With r2SCAN + SOC, we obtain for hole carriers in Hg₂Cd₂ZnTe₅ (#119) (remark: The undoped crystal's own electrons and holes change the coefficient by 10 μV/K or more up to 10¹⁹ per cm³ at 600 K and up to 10¹⁹ at 900 K, and the second set's often at heavier doping and lower temperature too. Those values, of which some even have their sign reversed, hang on the gap, and on giving electrons and holes the same relaxation time. r2SCAN usually makes a gap too narrow. HSE06 gives these bands a gap of 0.60 eV) a Seebeck coefficient at 600 K (doping 1e+18 per cm³) of 40 μV/K, a Seebeck coefficient at 600 K (doping 1e+19 per cm³) of 323 μV/K, a Seebeck coefficient at 600 K (doping 1e+20 per cm³) of 161 μV/K and a Seebeck coefficient at 600 K (doping 1e+21 per cm³) of 56 μV/K.
With r2SCAN + SOC, we obtain for holes in K2PdS2 (Immm) (remark: The undoped crystal's own electrons and holes change the coefficient by 10 μV/K or more up to 10¹⁸ per cm³ at 900 K, and the second set's often at heavier doping and lower temperature too. Those values hang on the gap, and on giving electrons and holes the same relaxation time. r2SCAN usually makes a gap too narrow. HSE06 gives these bands a gap of 2.24 eV) a Seebeck coefficient at 600 K (doping 1e+18 per cm³) of 794 μV/K, a Seebeck coefficient at 600 K (doping 1e+19 per cm³) of 596 μV/K, a Seebeck coefficient at 600 K (doping 1e+20 per cm³) of 397 μV/K and a Seebeck coefficient at 600 K (doping 1e+21 per cm³) of 199 μV/K.